crystal	space group	functional	result
tetragonal SnPbSr2O	P4/mmm	optPBE-vdW	unit-cell volume (5 atoms) 135.4 Å³
tetragonal Au3Nb	P4/nmm	GGA-PBEsol	unit-cell volume 138.2 Å³; number of formula units Z 2
Y3ZnGa3	C2/m	r²SCAN	unit-cell volume 618.0 Å³; number of atoms in the cell 28
tetragonal AuAgPd2Sb8	I4/mmm	rMS-RPBEl	unit-cell volume (24 atoms) 597.6 Å³
trigonal SnZrHfS6	P3m1	PBE+D3(BJ)	unit-cell volume (Z = 1) 197.4 Å³; volume per atom 21.94 Å³
monoclinic SnMgSi2O7	C2	rigid-ion Morse (force field)	unit-cell volume (Z = 2) 254.0 Å³
WC-type ZrSe	-	r²SCAN	unit-cell volume (2 atoms) 40.24 Å³
rhombohedral AlIn4NSb4	R3m	HSE	unit-cell volume (hexagonal axes) 900.4 Å³; number of atoms in the cell 30; volume per atom 30.01 Å³
spinel In2ZnO4	-	r²SCAN	unit-cell volume 711.2 Å³; number of atoms in the cell 56; volume per atom 12.70 Å³
monoclinic CSi11	C2	DFT-LDA	unit-cell volume 422.5 Å³; number of formula units Z 2
tetragonal Al2IrRh	P4/mmm	r²SCAN	unit-cell volume 53.20 Å³; number of formula units Z 1
GdYBi	I4/mmm	GGA-PBEsol	unit-cell volume (12 atoms) 340.2 Å³; volume per atom 28.35 Å³
triclinic Li2TeO3	P-1	r²SCAN+D4	unit-cell volume (Z = 2) 159.8 Å³
cubic Ta6GeSb	Pm-3	DFT-LDA	unit-cell volume (8 atoms) 137.0 Å³
monoclinic WHfSiGe	P21/m	optB88-vdW	unit-cell volume 133.8 Å³; number of atoms in the cell 8; volume per atom 16.73 Å³
orthorhombic Pd6CeO8	Immm	r²SCAN	unit-cell volume (30 atoms) 384.3 Å³